DFT results

Compound	Space group	Case	Functional	Remark	Result	measured
GdRuGa3	Pm-3m	-	r2SCAN+rVV10	-	B_0 123 GPa	-
MgGeP2(110)/InGaO3(10-12) stack	-	-	r2SCAN+rVV10	-	interfacial work of separation 1.55 J m⁻²; d_min (film–substrate) 1.58 Å; interface dipole potential -0.62 eV	-
monoclinic thulium niobate	-	-	r2SCAN meta-GGA	-	specific heat capacity at constant volume c_V (T = 298 K) 0.347 J/(g K)	-
rhombohedral CaGeLa2O6	R-3	-	r2SCAN meta-GGA	-	wavenumber of the highest-lying longitudinal polar phonon 663 cm^-1	-
orthorhombic MnPaPb2S5	Cmc21	-	r2SCAN meta-GGA	-	atomic volume 25.0 A^3/atom	-
orthorhombic Pd5Sc3	Cmcm	-	r2SCAN meta-GGA	-	mass per unit volume 8.20 g cm⁻³; energy relative to the most stable decomposition products -5 meV per atom; cohesive energy of the solid 4.99 eV atom⁻¹; density of states at the Fermi energy 0.39 per eV per atom	-
monoclinic BiMgO6Sr2	P21/c	-	r2SCAN meta-GGA	-	ρλ along the worst axis 77.5 ×10⁻¹⁶ Ω m²; spin polarization of the current -100 %	-
trigonal Ca2LuS3	P-3m1	-	r2SCAN meta-GGA	-	mass per unit volume 4.52 g cm⁻³; energy relative to the most stable decomposition products 8 meV per atom; cohesive energy of the solid 5.22 eV atom⁻¹; density of states at the Fermi energy 0.20 per eV per atom	-
tetragonal NbON (niobium oxynitride)	I41md	-	r2SCAN meta-GGA	-	total magnetic moment per atom 0.00 μB/atom	-
monoclinic Br3IPd2Se2	Pm	-	r2SCAN+rVV10	-	atomic volume 25.3 A^3/atom	-
monoclinic CoMgMnO4	P2/m	-	r2SCAN+U	-	ΔE_f -2.06 eV atom⁻¹	-
V2Mn12P7	P-6	-	r2SCAN meta-GGA	-	atomic volume 12.5 A^3/atom	-
monoclinic Bi2CoO6Sn	P21/c	-	r2SCAN+U	-	mean phonon frequency ⟨ω⟩ for Bi atoms 97 cm^-1; mean phonon frequency ⟨ω⟩ for Co atoms 190 cm^-1; mean phonon frequency ⟨ω⟩ for Sn atoms 208 cm^-1; mean phonon frequency ⟨ω⟩ for O atoms 367 cm^-1	-
orthorhombic Se4SnZr	Imm2	temperature: 300	Boltzmann equation in the hybrid HSE06+D3	-	average lattice thermal conductivity at room temperature from the Boltzmann transport equation (HSE06) 3.71 W/(m K); lowest principal lattice thermal conductivity (LTC) at room temperature from an HSE06 phonon BTE calculation 1.28 W/(m K); κ_L anisotropy (max/min) at room temperature from the HSE06 phonon BTE 4.53; average phonon linewidth as a percentage of frequency at room temperature from a BTE calculation at the HSE06 level 2.40 %; wave-like tunneling fraction of κ_L at room temperature from the Boltzmann transport equation with HSE06 2.00 %	-
orthorhombic Sb (antimony)	Pmma	-	r2SCAN+rVV10	-	antimony 5s density of states at the Fermi energy per eV per antimony atom 0.042; antimony 5p density of states at the Fermi energy per eV per antimony atom 0.28	-
GeS2	P42/nmc	-	AFQMC	-	cohesive energy of the solid 3.737 eV atom⁻¹	GeS2 (phase not stated): cohesive energy = 3.63 eV per atom (heats of formation)
SrMg2N2	P-3m1	-	GLLB-SC	-	calculated E_g,dir − E_g (GLLB-SC) 0.00 eV	-
MgZrPt2Al2	P-3m1	-	r2SCAN meta-GGA	-	atomic volume 16.7 A^3/atom	-
CaTa4O11	P6322	-	r2SCAN meta-GGA	-	maximum Pockels coefficient r_max 0.66 pm/V; maximum electro-optic figure of merit n³r 6.86 pm/V; maximum n³r/ε with ε along the applied field 0.22 pm/V	-
HoPtAl	Pnma	-	r2SCAN meta-GGA	-	electron velocity at the Fermi level 4.80 10⁵ m/s	-
cubic AlO6RuSr2	Fm-3m	-	HSE12s	not the ground state	total magnetic moment per atom 0.30 μB/atom	-
Ti3TaN	C2/m	-	r2SCAN meta-GGA	-	titanium 3d density of states at the Fermi energy per eV per titanium atom 0.74; tantalum 5d density of states at the Fermi energy per eV per tantalum atom 0.57; nitrogen 2p density of states at the Fermi energy per eV per nitrogen atom 0.046	-
MgCd3SeTe3	Cm	-	PBEsol+D3(BJ)	-	calculated energy gap 0.68 eV	-
tetragonal CsF5Tl2Zn	I4/mcm	-	r2SCAN meta-GGA	-	Zn 3d electron count per atom (filled states) 9.9; band center ε_3d − E_VBM of occupied Zn states -4.25 eV; F 2p electron count per atom (filled states) 5.7; band center ε_2p − E_VBM of occupied F states -2.78 eV	-
amorphous Ag5Ge17S28Se50	-	-	r2SCAN+rVV10	a learned potential made the glass	c_v (harmonic, 500 K) 0.366 J/(g K); c_v (harmonic, 600 K) 0.369 J/(g K)	-
Ni3Mo2O8(SeO3)	P-1	-	r2SCAN+U shifted to the HSE06 gap	-	principal index of refraction at λ = 589 nm with vibration direction 39° from c 2.23; index of refraction at 589 nm along a principal axis tilted 19° from b 2.30; principal refractive index at 589 nm (21° from a) 2.31	-
MgMnGa4Se8	P-4	at 300 K	r2SCAN+rVV10	-	lattice thermal conductivity (κ_l) along [100] 5.3 W/(m K); LTC along the b-axis 5.3 W/(m K); lattice thermal conductivity along the c axis 7.2 W/(m K)	-
orthorhombic Cu3K3S7Th2	Cmcm	-	rev-vdW-DF2	-	ΔE_f -1.40 eV atom⁻¹	-
orthorhombic HfNi4Si4Zr	Cmmm	-	vdW-DF3-opt2	-	electronic DOS in a window of about ±0.2 eV centered on the Fermi energy 0.584 states/eV per atom	-
Ni(111) coating on TiO2(101) (rutile type)	-	-	r2SCAN+rVV10 with HSE06 band edges	-	Schottky barrier Φ_n 0.59 eV	Ni on TiO2 (rutile): Schottky barrier for electrons = 1.1 eV (film, 298 K, effective barrier, thermally grown oxide on Ti, current-voltage)
monoclinic BaCuP3Si2	P21/m	-	r2SCAN meta-GGA	-	constant-volume temperature coefficient of the bandgap at room temperature -0.29 meV/K; electron-phonon zero-point renormalization of the band gap (fixed lattice) -71 meV; explicit electron-phonon contribution to the E_g shift at room temperature (zero-point plus thermal) -130 meV	-
rhombohedral BiIrO6Sr2	R-3	-	PBEsol+U	without LO-TO splitting	maximum zone-center phonon frequency (no LO-TO splitting) 642 cm^-1	-